DFT results

At the r²SCAN level, the Ba-Mg-In compound Ba$_2$Mg$_3$In$_2$ (space group C2/m) shows a Ba 5p orbital occupancy per atom of 6.0, a normalized first moment of the occupied Ba 5p projected density of states about E$_F$ of -14.13 eV, an In 5s orbital occupancy per atom of 1.7, a normalized first moment of the occupied In 5s projected density of states about E$_F$ of -5.38 eV, an In 5p orbital occupancy per atom of 3.5 and a normalized first moment of the occupied In 5p projected density of states about E$_F$ of -1.64 eV. According to r2SCAN+rVV10, rubidium neptunium sulfide (Rb$_3$Np$_2$S$_7$) (space group Cmmm) has a heat of formation of -1.42 eV per atom. At the r2SCAN+rVV10 level, BaCs$_2$P$_2$O$_6$ (space group R-3m) shows an elongation of the equilibrium crystal shape of 1.11, a Wulff shape flatness of 1, a relative area of the most exposed facet family in the Wulff construction of 61 %, a Wulff-averaged surface energy of 0.64 J/m^2, an energy of formation of a 5 nm nanocrystal of -2.565 eV per atom and a sphericity of the Wulff shape of 0.91. At the r2SCAN+rVV10 with HSE06 band edges level, F on Te's site in rock-salt PbTe (space group Fm-3m) (in the growth that favours it most) shows a formation energy with the Fermi level at midgap of 1.00 eV. At the r²SCAN level, CaLa2PdPt2Sn3 (space group Amm2) shows a reflectance at a wavelength of 450 nm of 47 %, a reflectance at a wavelength of 550 nm of 50 %, a reflectance at a wavelength of 633 nm of 56 % and a reflectance at a wavelength of 650 nm of 58 %. At the r2SCAN + spin-orbit coupling level, holes in silver arsenide (AgAs$_2$) (space group P2$_1$/c) (remark: The undoped crystal's own electrons and holes change the coefficient by 10 μV/K or more up to 10¹⁸ per cm³ at 600 K and up to 10¹⁹ at 900 K, and the second set's often at heavier doping and lower temperature too. Those values, of which some even have their sign reversed, hang on the gap, and on giving electrons and holes the same relaxation time. r2SCAN usually makes a gap too narrow. HSE06 gives these bands a gap of 0.95 eV) shows a max. power factor/τ (T = 300 K) of 19 ×10¹⁰ W/(m K² s), a max. power factor/τ (T = 600 K) of 47 ×10¹⁰ W/(m K² s) and a max. power factor/τ (T = 900 K) of 66 ×10¹⁰ W/(m K² s). According to GGA-PBEsol, potassium uranate (space group I4/mmm) (biaxially strained by +2% in the (100) plane) has a strain energy E$_s$ of 6.161 meV/atom and a mean in-plane stress σ$_∥$ (positive = tensile) of 2.641 GPa. At the r2SCAN+rVV10 and r2SCAN level, Bi4Te3S3 (space group R3m) shows a maximum TSM electromechanical coupling k² of 1.3 %, a highest transverse thin-film piezoelectric coefficient e$_{31}$,f of 0.52 C/m2 and a largest energy harvesting figure of merit e$_{31}$,f²/ε of 0.3 GPa. According to r2SCAN + spin-orbit coupling, electrons in Sr$_2$BN$_2$F (space group Pnma) has an absolute Seebeck coefficient S(T = 600 K) at doping level N = 1e+18 cm⁻³ of -487 μV K⁻¹, an absolute Seebeck coefficient S(T = 600 K) at doping level N = 1e+19 cm⁻³ of -292 μV K⁻¹ and an absolute Seebeck coefficient S(T = 600 K) at doping level N = 1e+20 cm⁻³ of -122 μV K⁻¹. According to r²SCAN, AlB2-type MnB2 (space group P6/mmm) has an unscreened free-electron (Drude) plasma energy of 2.70 eV, a solar absorptance at zero transmittance of 46 %, a T$_{lum}$ (film thickness 10 nm) of 30 %, a width of the hyperbolic region of 0.00 eV and a mean ε2 over 800–2500 nm (interband only, no Drude term) of 39. According to r²SCAN, Sc$_6$NS$_5$ (space group C2/m) has a wavelength of the dip in reflectivity of 420 nm and a reflectance at the local minimum of the reflection spectrum of 9 %. At the r²SCAN level, the Ti-Fe compound Ti$_5$Fe$_3$ (space group P4/mmm) shows a net magnetic moment μ of 0.05 μB per atom. At the r2SCAN+rVV10 level, Mg$_2$BiSe$_3$F (space group P1) shows a net magnetic moment μ of 0.00 μB per atom. According to r²SCAN, the Au-Ga-Sn compound Au$_6$GaSn$_2$ (space group C2/m) has a L* (CIELAB colour) of 86, a redness (a*) of 0.00, a CIE b* of 2 and a metric chroma C*$_{ab}$ of 2. At the r²SCAN level, the Hf-Ag-Zn compound HfAg$_3$Zn$_{12}$ (space group P4/mmm) shows a mean Bader effective charge Q$_B$ of Hf of 1.32 e, a mean Bader effective charge Q$_B$ of Ag of -0.37 e and a mean Bader effective charge Q$_B$ of Zn of -0.02 e. At the r²SCAN level, filled skutterudite Pt$_4$BaGe$_{12}$ shows an average vibrational frequency of the barium atoms of 97 cm-1, an average vibrational frequency of the platinum atoms of 113 cm-1 and an average vibrational frequency of the germanium atoms of 150 cm-1.